Computed values

r2SCAN with spin–orbit coupling gives hole-type charge carriers in Ba5Sb4 [No. 64] (remark: The undoped crystal's own electrons and holes change the coefficient by 10 μV/K or more up to 10¹⁹ per cm³ at 600 K and up to 10²⁰ at 900 K, and the second set's often at heavier doping and lower temperature too. Those values hang on the gap, and on giving electrons and holes the same relaxation time. r2SCAN usually makes a gap too narrow. HSE06 gives these bands a gap of 0.69 eV) a largest ratio of power factor to scattering time at 300 K of 4.8 ×10¹⁰ W/(m K² s), a largest ratio of power factor to scattering time at 600 K of 9.2 ×10¹⁰ W/(m K² s) and a largest ratio of power factor to scattering time at 900 K of 10 ×10¹⁰ W/(m K² s).
r2SCAN+U shifted to the HSE06 gap predicts that Rb2NaUF8 [No. 119] has a direct absorption edge (α = 1 μm⁻¹) of 5.54 eV, a calculated energy difference ΔE (absorption onset minus band gap) of 2.14 eV, a direct absorption edge (α = 10 μm⁻¹) of 5.75 eV, an α_direct at λ = 589 nm of 0.00 per μm and a η_max of an ideal 0.5 μm thick solar cell (direct transitions only) of 0.0 %.
DFT-r2SCAN predicts that Cs2BO2(OH) [No. 62] has an electron effective mass of 0.51 m0.
r2SCAN+rVV10 predicts that LaSc4Te6 [Cmcm] has a calculated Eg (with SOC) of 0.00 eV.
r2SCAN+rVV10 gives SiTeS (001) [No. 12] a γ_surf of 0.10 J m-2.
r2SCAN and HSE06 gives SrCoOSe [No. 186] (remark: signs depend on the cell's orientation) a d15 of 5.7 pC/N, a d31 of 1.3 pC/N and a d33 of 0.0 pC/N.
r2SCAN+D3 gives Sr2SnSe5 [P21212] a calculated Eg^dir of 1.38 eV.
DFT-r2SCAN predicts that LaFe2C2 [No. 70] (remark: The state that began with all its spins parallel has lost its moments, and lies 2.3 meV per spin above this order in r2SCAN, which is far less than parallel spins do in the model. So its spins don't follow the model, and none of these values can be relied on) has a Néel temperature of 219 K, a T_ord (mean field) of 302 K, an asymptotic Curie temperature of -488 K, a total magnon bandwidth W_mag of 218 meV, a largest spin-wave velocity of 93 km/s and a minimum magnon velocity v_min of 57 km/s.